Compound	Space group	Method	Reflectivity (450 nm) [%]	Reflectivity (550 nm) [%]	Reflectivity (633 nm) [%]	Reflectivity (650 nm) [%]
Sr2CuSbP	Cmc21, #36	r2SCAN+rVV10	28	33	27	26
Ba5LaO6 (barium lanthanum oxide)	C2/m, #12	r2SCAN	8	5	2	2
LaPtP (lanthanum platinum phosphide)	P63/mmc, #194	r2SCAN	39	37	41	42
Sr-Ir-In compound Sr2IrIn	Amm2, #38	r2SCAN	51	50	47	47
Sc-Pd-Cu-Al compound Sc3Pd2CuAl3	P-62m, #189	r2SCAN	54	59	60	59
V-Fe-Co-Sn compound VFeCoSn	F-43m, #216	r2SCAN	52	51	57	58
Mg-Cu-Au compound MgCuAu2	P4/mmm, #123	r2SCAN	69	69	77	80
Ti3Ni2IrAl3	P-62m	r2SCAN	51	56	56	55
La-Pd-Al compound La2PdAl	P4/mmm, #123	r2SCAN	55	59	62	62
Ba-Ir-Al compound BaIrAl4	Pmma, #51	r2SCAN	47	49	48	48
Sr4Pt3Si (strontium platinum silicide)	Pmm2, #25	r2SCAN	43	45	43	43
CoRh2Al4	P4/mmm	r2SCAN	49	50	55	55
CaPtAu3	Cmcm	r2SCAN	51	53	54	55
NbCoNiB2 (niobium cobalt nickel boride)	I-4m2, #119	r2SCAN	49	56	61	61
Ti3CrRh2	P4/mmm	r2SCAN	50	49	53	54
SrPtRuO6 (strontium platinum ruthenium oxide)	P312, #149	r2SCAN	19	14	13	31
AuSn2	R-3m	r2SCAN	64	79	81	81
W2RhB2 (tungsten rhodium boride)	P4/mbm, #127	r2SCAN	52	52	50	51
HfBeSi	P63/mmc	r2SCAN	48	50	51	51
PtIrTe3	R-3m	r2SCAN+rVV10	51	49	50	50
Sc3AsS2	P-3m1, #164	r2SCAN	27	26	19	19
Y-Mg-Ag-Cd compound YMgAgCd	F-43m, #216	r2SCAN	44	31	49	55
Ti-Mo-Zn compound Ti3MoZn2	Cmmm, #65	r2SCAN	56	53	55	55
Mg-Rh-Ga compound Mg2Rh2Ga3	C2/m, #12	r2SCAN	48	52	50	51